Computed values

According to r2SCAN+rVV10, La8P3OTe4 [R-3m] has a mean atomic volume of 29 Å3/atom. According to r²SCAN, Ti20C16N3 [P4/m] (no spin) has a mean atomic volume of 10 Å3/atom.